According to r2SCAN, BaLa₂Se₄ [I4̄2d, #122] has a total spin moment of 0.00 μB/formula unit.
According to r2SCAN, PtI₃Cl [Cc, #9] has a net magnetic moment of 0.00 μB/formula unit.
At the r2SCAN+U level, nickel selenite [Pnma, #62] shows a total spin moment of 0.00 μB/formula unit.
At the r2SCAN+rVV10 level, Fe₃Ni [R3̄m, #166] shows a total magnetic moment of 9.01 μB/formula unit.
According to r2SCAN, Ag₂ZnO₂ [C2/c, #15] has a total magnetic moment of 0.00 μB/formula unit.
According to r2SCAN, Ti₆Ru₇Al₁₆ [Fm3̄m, #225] has a total magnetic moment of 0.00 μB/formula unit.
At the r2SCAN+rVV10 level, VTeSe [R3m] (remark: the magnetic order is undecided) shows a net magnetic moment of 1.00 μB/formula unit.
According to r2SCAN+U, Rb₃NiF₅ [P4/mmm, #123] has a total spin moment per formula unit of 0.00 μB.
At the PBEsol level, PbFCl-type NdSF (remark: other calculations of this phase find no net moment) shows a total spin moment per formula unit of 3.0 μB.
According to r2SCAN, BaLa2Te3 [P-3m1] has a total magnetization per formula unit of 0.00 Bohr magnetons.
According to HSE06, AgMgInSe3 [C2221] has a magnetic moment per formula unit of 0.00 μB.
At the PBE level, SrPt [Cmcm, #63] shows a magnetic moment of 0.00 μB per formula unit.
At the r2SCAN level, Y₂GaHf₃N₃ [Cmcm, #63] shows a net moment of 0.00 μB/formula unit.
At the HSE06 level, Cs₂Po₂O₅ [Amm2, #38] shows a total spin moment per formula unit of 0.00 μB.
According to r2SCANh, Hg₂GeSiP₄ [I4̄, #82] has a total magnetic moment per formula unit of 0.00 μB.
At the r2SCAN level, Mg₄InGa₇Te₁₆ [P1, #1] shows a magnetic moment per formula unit of 0.00 μB.